crystal; space group; method; result
AuNb4Ta3; Pmmm, no. 47; r2SCAN; "energy above hull 52 meV/atom; cohesive energy 6.66 eV/atom; states at Fermi level 0.94 per eV per atom; unenhanced Sommerfeld coefficient 17.68 mJ/(mol K²); density 12.9 g/cm³; formation energy with spin-orbit coupling -0.046 eV/atom"
Ag2Nb; Immm, no. 71; PBEsol+DMFT; electronic heat capacity coefficient γ 4.893 mJ/(mol K²)
Cu2ScSi3; C2/m, no. 12; r2SCAN; "energy above hull 89 meV/atom; cohesive energy 4.65 eV/atom; states at Fermi level 0.22 per eV per atom; unenhanced Sommerfeld coefficient 3.12 mJ/(mol K²); density 4.77 g/cm³"
Al2GaV6; P-1, no. 2; r2SCAN; "cohesive energy 4.43 eV/atom; states at Fermi level 0.79 per eV per atom; unenhanced Sommerfeld coefficient 16.65 mJ/(mol K²); density 5.71 g/cm³"
MoTa5; P4/mmm, no. 123; PBEsol+DMFT; electronic heat capacity coefficient γ 17.040 mJ/(mol K²)
BaKO8Ru2; C2/m, no. 12; r2SCAN; "energy above hull 66 meV/atom; cohesive energy 4.64 eV/atom; states at Fermi level 0.44 per eV per atom; unenhanced Sommerfeld coefficient 12.4 mJ/(mol K²); density 3.80 g/cm³"
In2O5Sr2; C2/m, no. 12; r2SCAN; "vibrational entropy (50 K) 15.3 J/(mol K); vibrational entropy (100 K) 58.5 J/(mol K); vibrational entropy (200 K) 146.7 J/(mol K); vibrational entropy (298 K) 217.8 J/(mol K); vibrational entropy (600 K) 360.0 J/(mol K); vibrational entropy (1000 K) 471.6 J/(mol K)"
AlGaMgSe4; I-4, no. 82; r²SCAN+rVV10; "vibrational entropy (50 K) 29.4 J/(mol K); vibrational entropy (100 K) 81.9 J/(mol K); vibrational entropy (200 K) 168.7 J/(mol K); vibrational entropy (298 K) 230.3 J/(mol K); vibrational entropy (600 K) 346.5 J/(mol K); vibrational entropy (1000 K) 434.7 J/(mol K)"